{"formula": "Mg₂AuIn", "sg": "P4/mmm", "xc": "r2SCAN", "cell volume V [Å³]": 161.4, "number of atoms in the cell": 8}
{"formula": "brucite-type cadmium(II) hydroxide", "xc": "r2SCAN", "unit cell volume (Z = 1) [Å³]": 49.90}
{"formula": "Mg3Se2Te", "sg": "Imm2", "xc": "PET-MAD-S 1.6 (machine-learned potential)", "unit cell volume [Å³]": 343.8, "number of formula units Z": 2}
{"formula": "Ta4MoRuC2N4", "sg": "Cm", "xc": "vdW-DF", "conventional cell volume (Z = 2) [Å³]": 289.4}
{"formula": "LuIn3", "sg": "Pm-3m", "xc": "PBEsol", "cell volume [Å³]": 92.61, "number of atoms in the cell": 4, "volume per atom [Å³]": 23.15}
{"formula": "CaPdGa₂Sn", "sg": "I4mm", "xc": "r2SCAN", "conventional cell volume (Z = 2) [Å³]": 212.5}
{"formula": "Hf₃V₂In₃", "sg": "Immm", "xc": "r2SCAN", "cell volume V [Å³]": 310.5, "number of atoms in the cell": 16}
{"formula": "ZrMoTe₄", "sg": "P6̄m2", "xc": "rev-vdW-DF2", "unit cell volume (Z = 1) [Å³]": 166.8}
{"formula": "magnesium imide (MgNH)", "sg": "P3m1", "xc": "r2SCAN", "volume of the unit cell [Å³]": 55.74, "number of atoms in the cell": 6}
{"formula": "PtOS", "sg": "P3m1", "xc": "LDA", "volume of the conventional unit cell [Å³]": 39.94, "number of formula units Z": 1, "volume per atom [Å³]": 13.31}
{"formula": "In₂GeS₅", "sg": "P6₃/mmc", "xc": "r²SCAN+rVV10", "cell volume V [Å³]": 377.6, "number of formula units Z": 2}
{"formula": "ZrInGeTe", "sg": "P4/nmm", "xc": "r2SCAN", "volume of the conventional unit cell (Z = 2) [Å³]": 188.4}
{"formula": "Sr₄N₂F₅", "sg": "Immm", "xc": "r2SCAN", "conventional cell volume (Z = 2) [Å³]": 381.7, "volume per atom [Å³]": 17.35}
{"formula": "calcium silicofluoride (CaSiF₆)", "sg": "R3̄", "xc": "r2SCAN", "volume of the unit cell (hexagonal axes, 24 atoms) [Å³]": 324.1}
{"formula": "HfZrTi₂Ge₂Si₆", "sg": "C2", "xc": "HSE06", "unit cell volume [Å³]": 372.2, "number of atoms in the cell": 24}
{"formula": "GeSiO₄", "sg": "Pmn2₁", "xc": "rigid-ion Morse (force field)", "conventional cell volume [Å³]": 106.4, "number of formula units Z": 2}
{"formula": "Hf₃Zr₂In₃", "sg": "Immm", "xc": "HSE03", "cell volume V (16 atoms) [Å³]": 352.5}
{"formula": "AuLi", "sg": "P2₁3", "xc": "SG4", "unit-cell volume (Z = 4) [Å³]": 118.2}
{"formula": "alpha-lead monoxide", "xc": "r²SCAN+rVV10", "cell volume (Z = 2) [Å³]": 79.47}
{"formula": "Al₃GaN₂P₂", "sg": "Cmm2", "xc": "PBEsol", "volume of the unit cell [Å³]": 238.8, "number of formula units Z": 2}
{"formula": "ZrTeHI", "sg": "R3m", "xc": "LDA", "volume of the conventional unit cell (hexagonal axes) [Å³]": 261.5, "number of atoms in the cell": 12}
{"formula": "KBr3", "sg": "P-1", "xc": "r2SCAN", "cell volume (Z = 2) [Å³]": 306.4}
{"formula": "calcium carbonate (CaCO₃)", "sg": "Pnma", "xc": "PBE", "unit cell volume [Å³]": 257.2, "number of atoms in the cell": 20, "volume per atom [Å³]": 12.86}
{"formula": "SrSnF₆", "sg": "Fm3̄m", "xc": "r2SCAN", "cell volume (Z = 4) [Å³]": 671.4}